First-principles data

r2SCAN shifted to the HSE06 gap predicts that tetragonal Zr3GeO8 (I-42m) has a n_∞ of 2.09, a high-frequency relative permittivity of 4.36, a refractive index at a wavelength of 589 nm of 2.13, a static electronic birefringence of 0.068, a double refraction for 589 nm light of 0.073 and a constringence of 43. r2SCAN+rVV10 shifted to the HSE06 gap predicts that monoclinic Na3PuI6 (C2) has a n_∞ of 1.85, a high-frequency relative permittivity of 3.40, a refractive index at a wavelength of 589 nm of 1.89, a static electronic birefringence of 0.006, a double refraction for 589 nm light of 0.007 and a constringence of 28.